Simulation summary

V5CoPt4 (space group P4/mmm) / r2SCAN / elastic stiffness C11 426 GPa / elastic stiffness C12 32.9 GPa / elastic stiffness C13 151 GPa / elastic stiffness C33 379 GPa / elastic stiffness C44 148 GPa / elastic stiffness C66 61.5 GPa
Li5CoF8 (space group Cmmm) / r2SCAN+U / density of states effective mass for electrons 14 m_0 / electron effective density of states (Nc) at 300 K 1.3e+21 cm^-3 / energy offset of the second conduction band from the first 0.01 eV / effective mass of a hole (m*h) 23 m_0 / hole DOS effective mass 28 m_0 / Nv at 300 K 3.8e+21 cm^-3
Hf5Rh4Zn (space group P4/mmm) / r2SCAN / electron occupation of the 5d subshell per hafnium atom 3.0 / centre of gravity of the occupied Hf 5d states with respect to the Fermi energy -3.03 eV / electron occupation of the 4d subshell per rhodium atom 8.3 / centre of gravity of the occupied Rh 4d states with respect to the Fermi energy -3.43 eV / electron occupation of the 3d subshell per zinc atom 9.9 / centre of gravity of the occupied Zn 3d states with respect to the Fermi energy -7.65 eV
MnNi3 (space group P63/mmc) / r2SCAN / mean Bader effective charge QB of Mn 0.69 e / mean Bader effective charge QB of Ni -0.23 e
SrScAgSSe2 (space group Cmcm) / PBEsol / CBM effective mass 0.69 m_0
TlAcTe2 (space group R-3m) / r2SCAN+rVV10 / CBM effective mass 0.57 m_0
Tl2U2TiSe6 (space group C2/m) / r2SCAN+rVV10 / U atomic magnetic moment μ(U) 2.30 μ_B / Ti atomic magnetic moment μ(Ti) 0.93 μ_B
ZrGeSb (space group P4/nmm) / r2SCAN+rVV10 / energy released on reaction with solid magnesium 0.66 eV per Mg atom / first-step mass gain due to Mg uptake 12.8 %